PbFCl-type ZrOS | HSE06+D3 | conventional cell volume 80.55 Å³ | number of atoms in the cell 6
PtRh3Al4 (Im-3m) | SCAN | unit cell volume (Z = 2) 211.5 Å³ | volume per atom 13.22 Å³
AlZnLiF<sub>6</sub> (P-42<sub>1</sub>m, No. 113) | DFT-r2SCAN | cell volume V (18 atoms) 184.3 Å³
TlCaI3 (Cmcm) | r2SCAN+rVV10 | cell volume (20 atoms) 778.6 Å³ | volume per atom 38.93 Å³
zinc-blende InAs (F-43m) | r2SCAN+D3(BJ) | unit cell volume (Z = 4) 224.7 Å³
alpha-Zn<sub>2</sub>BaAs<sub>2</sub> | r2SCANh | volume of the unit cell (20 atoms) 462.8 Å³
Mo<sub>2</sub>W<sub>3</sub>S<sub>6</sub>Se<sub>4</sub> (Cm, No. 8) | PET-OMat-S+D3(BJ) (machine-learned potential) | cell volume V 554.0 Å³ | number of atoms in the cell 30 | volume per atom 18.47 Å³
Ge4SSe2Te (Pm) | rev-vdW-DF2 | volume of the unit cell 194.1 Å³ | number of formula units Z 1
PbTaCa<sub>2</sub>O<sub>6</sub> (R3, No. 146) | MACE-MPA-0 (machine-learned potential) | cell volume V (hexagonal axes, Z = 3) 438.2 Å³
KLi2MnO3 (Cmcm) | PBE+U | unit-cell volume 358.4 Å³ | number of atoms in the cell 28
Sb<sub>2</sub>OSe<sub>2</sub> (C2, No. 5) | vdW-DF-cx | volume of the conventional unit cell (10 atoms) 227.3 Å³ | volume per atom 22.73 Å³
Fe<sub>2</sub>SnF<sub>6</sub> (P4<sub>2</sub>/mnm, No. 136) | PBE+U | cell volume V 267.1 Å³ | number of atoms in the cell 18